formula	space group	system	theory	result
Mn$_2$Ge	P6$_3$/mmc	[0001]–[11-20] shear strain: +3%	r2SCAN meta-GGA	min. optical phonon freq. at Γ (imag. as negative) 120.4 cm^-1
Ba$_6$Sr$_2$MgCa$_3$	Imm2	+1.5% [100] uniaxial strain, lateral dimensions fixed	r2SCAN meta-GGA	min. optical phonon freq. at Γ (imag. as negative) 21.94 cm^-1
SbGaO$_2$S	P4mm	-	vdW-DF2	min. optical phonon freq. at Γ (imag. as negative) 45.79 cm^-1
ZrHf$_2$CuN	P4/mmm	-	DFT-LDA	min. optical phonon freq. at Γ (imag. as negative) 85.29 cm^-1
delafossite CuInO2	R-3m	+2.4% shear strain between [0001] and [1-100]	SOGGA	min. optical phonon freq. at Γ (imag. as negative) 123.7 cm^-1
Y$_2$ScInN$_4$	Pmm2	-	GGA-PBEsol	min. optical phonon freq. at Γ (imag. as negative) 103.5 cm^-1
RaAlInTe$_4$	I222	ε_[100] = -2.4%, uniaxial	r2SCAN meta-GGA	min. optical phonon freq. at Γ (imag. as negative) 22.84 cm^-1
Nb$_4$Mn	I4/m	-	PET-OMat-S (machine-learned potential)	min. optical phonon freq. at Γ (imag. as negative) 143.5 cm^-1
RbAgCaH$_4$	I4mm	at the lattice parameters of RbKCaH$_4$	GGA-PBEsol	min. optical phonon freq. at Γ (imag. as negative) -464.9 cm^-1; average ε$_∞$ 4.414; long-wavelength index of refraction (isotropic average) 2.101; birefringence (n$_e$ − n$_o$) -0.083
Ag2HgGeS2Te2	C2	-	DFT-LDA	min. optical phonon freq. at Γ (imag. as negative) 25.91 cm^-1
W$_3$N	P6$_3$22	-	r2SCAN meta-GGA	min. optical phonon freq. at Γ (imag. as negative) 105.0 cm^-1
TiIrCu	Cmcm	-	PET-OMAD-S (machine-learned potential)	min. optical phonon freq. at Γ (imag. as negative) 38.53 cm^-1
Al4 Ga1 In1 P2 Sb4	Cm	-	PET-OMat-S (machine-learned potential)	min. optical phonon freq. at Γ (imag. as negative) 49.90 cm^-1
TiRuNiAl	F-43m	-	r2SCAN meta-GGA	min. optical phonon freq. at Γ (imag. as negative) 200.4 cm^-1
Mg6Hf2ZrIn3	C2/m	at 2 GPa	GGA-PBEsol	min. optical phonon freq. at Γ (imag. as negative) 77.92 cm^-1
V$_2$MoAu	P4/mmm	-	GGA-PBEsol	min. optical phonon freq. at Γ (imag. as negative) 119.2 cm^-1